DFT results

HSE06 run on BaPdS2 in Cmcm, -3% biaxial strain in the (001) plane finished: calculated VBM–CBM gap = 1.7 eV
r²SCAN run on orthorhombic BaO3Ti in C222_1, (110) facet, top layer BaO (out of Ba2Ti2O2), then 2 O, BaTi2O (out of Ba2Ti2O2) and 4 O, from the bulk band edges finished: surface electron affinity (EA) = 1.9 eV [expt.: BaO3Ti (P4mm): surface electron affinity = 3.82 eV]
r²SCAN+rVV10 with HSE06 band edges run on orthorhombic KNaTe in Pnma, neodymium substituting for sodium (remark: further charges may be stable) finished: unpaired electron count excluding 4f shells at charge +2 = 0.00, unpaired electron count excluding 4f shells at charge +1 = 1, unpaired electron count excluding 4f shells at charge 0 = 2
r²SCAN run on orthorhombic Ag2F7Pb2Rb in Immm finished: heat of formation = -2.1 eV atom⁻¹
r²SCAN run on CsLuO2 in R-3m finished: lowest zone-center optical phonon frequency (negative if imaginary) = 53.07 cm^-1, mean phonon thermal conductivity κ_ph at a temperature of 300 K = 7.180 W/m·K, phonon thermal conductivity κ_ph in the plane normal to c at 300 K = 8.539 W/m·K, κ_L along the c axis at 300 K = 4.462 W/m·K, average κ_L at 300 K (isotopically pure) = 7.182 W/m·K
r²SCAN+rVV10 with HSE06 band edges run on Ga4AlSb5 in R3m, Sb on Ga's site, site 3a at 0 0 0 (remark: further charges may be stable) finished: PL band width W(300 K) for electron capture by the +2 state = 0.17 eV
HISS run on HfTa4Nb5 in P4/mmm, (101) surface, 12.9 Å film finished: N(E) within ~0.2 eV of E_F = 0.891 states/eV per atom
r²SCAN run on tetragonal NbRu4Ti5 in P4/mmm finished: Nb-site V_zz = 0.75 ×10²¹ V/m², electric field gradient asymmetry η at the niobium nucleus = 0.00, magnitude of C_Q(Nb) = 5.79 MHz, max. NQR freq. (Nb) = 0.965 MHz
r²SCAN+U run on orthorhombic MnO11Pb5Sb2 in Cmcm finished: ⟨q_Bader⟩(Pb) = 1.34 e, ⟨q_Bader⟩(Mn) = 1.54 e, ⟨q_Bader⟩(Sb) = 3.01 e, ⟨q_Bader⟩(O) = -1.30 e
r²SCAN run on YCu2Zn5 in Immm finished: ε_2 at 0.5 eV excluding the intraband (Drude) term = 97, ε_2 at 0.75 eV excluding the intraband (Drude) term = 59, ε_2 at 1 eV excluding the intraband (Drude) term = 40, ε_2 at 1.25 eV excluding the intraband (Drude) term = 29, ε_2 at 1.5 eV excluding the intraband (Drude) term = 18, ε_2 at 2 eV excluding the intraband (Drude) term = 11
r²SCAN run on tetragonal IrRuY2 in P4/mmm finished: ε_2 at 3 eV excluding the intraband (Drude) term = 8.8, ε_2 at 5 eV excluding the intraband (Drude) term = 10
HSE06 run on tetragonal Cl10K4OOs2 in I4/mmm finished: calculated minimum direct energy gap = 1.72 eV, calculated energy gap including spin-orbit interaction = 1.19 eV, calculated minimum direct band gap with spin-orbit coupling = 1.21 eV
r²SCAN run on InNbWN4 in C2 finished: magnetic moment = 0.0 μ_B/atom
r²SCAN run on monoclinic Hf3Pd2Pt in P2_1/m finished: Hf 5d orbital occupancy per atom = 2.9, Hf 5d-band center vs. E_F (occupied states) = -2.72 eV, Pd 4d orbital occupancy per atom = 9.1, Pd 4d-band center vs. E_F (occupied states) = -4.14 eV, Pt 5d orbital occupancy per atom = 8.8, Pt 5d-band center vs. E_F (occupied states) = -4.37 eV
the study of doping limits (r²SCAN, against HSE06's band edges) run on tetragonal MgP4Zn in P4_1 finished: p-type doping limit above the VBM = 0.04 eV, E_CBM − E_pin for n-type doping = -0.13 eV, max(n-type doping limit below CBM, p-type doping limit above VBM) = 0.04 eV
r²SCAN run on tetragonal Bi2GaO6 in P4_2/mnm finished: heat of formation = -1.2 eV atom⁻¹